Simulation summary

| Crystal | Space group | Case | Method | Result |
|---|---|---|---|---|
| orthorhombic Hf$_{2}$Al$_{2}$Ca$_{2}$O$_{9}$ | No. 60 | Er substituting for Ca (ErCa), in the growth environment that most promotes this defect | r²SCAN with HSE06 band edges | defect formation energy ΔH$_{D}$,q (q = +1, E$_{F}$ = E$_{V}$) -4.25 eV; defect formation energy ΔH$_{D}$,q (q = 0, E$_{F}$ = E$_{V}$) 1.75 eV; defect formation energy ΔH$_{D}$,q (q = -1, E$_{F}$ = E$_{V}$) 7.81 eV |
| cuprite copper(I) oxide | - | Cu vacancy (VCu), in the growth environment that most promotes this defect | r²SCAN with HSE06 band edges | defect formation energy ΔH$_{D}$,q (q = -1, E$_{F}$ = E$_{V}$) 1.54 eV |
| hexagonal Al$_{3}$ScC$_{3}$ | No. 194 | Mg substituting for Al (MgAl), 4f (1/3, 2/3, z) with z = 0.63, growth limit where the defect's ΔH$_{f}$ is lowest | r²SCAN with HSE06 band edges | defect formation energy ΔH$_{D}$,q (q = 0, E$_{F}$ = E$_{V}$) 1.04 eV; defect formation energy ΔH$_{D}$,q (q = -1, E$_{F}$ = E$_{V}$) 1.04 eV |
| B1 aluminum nitride | - | N vacancy (VN), in the growth environment that most promotes this defect | r²SCAN with HSE06 band edges | defect formation energy ΔH$_{D}$,q (q = -3, E$_{F}$ = E$_{V}$) 19.93 eV |